FHfO3Sc in P21/c, no. 14; r2SCAN+rVV10; volume of the conventional unit cell: 272.6 Å³; number of formula units Z: 4; volume per atom: 11.36 Å³
LuO7ScTi2 in C2/c, no. 15; SevenNet-l3i5 (machine-learned potential); unit-cell volume (44 atoms): 611.9 Å³
AgK2 in P6/mmm, no. 191; HSE06; unit cell volume (3 atoms): 124.3 Å³
CHfNV in I-4m2, no. 119; PBEsol; unit cell volume (16 atoms): 166.6 Å³
ZnZr6N3 in P21/m; r²SCAN; unit cell volume: 319.6 Å³; number of atoms in the cell: 20
Co3InSn2 in P6/mmm, no. 191; r²SCAN; unit-cell volume (6 atoms): 103.0 Å³
Co2InGe in Fm-3m; PBE; conventional cell volume (16 atoms): 223.2 Å³
KO6ScZr2 in Amm2, no. 38; MACE-MPA-0 (machine-learned potential); volume of the conventional unit cell: 295.2 Å³; number of atoms in the cell: 20
B19 MoRh; PBEsol; conventional cell volume (4 atoms): 57.17 Å³
ordered Mg0.5Zn0.5S0.25Se0.75 in P3m1, no. 156; r²SCAN; unit cell volume: 188.9 Å³; number of atoms in the cell: 8
La6Ge2AsSe3 in C2/m; r2SCAN+rVV10; unit cell volume: 706.6 Å³; number of atoms in the cell: 24
C2Zr7 in P63/mmc, no. 194; r²SCAN; unit-cell volume: 350.8 Å³; number of atoms in the cell: 18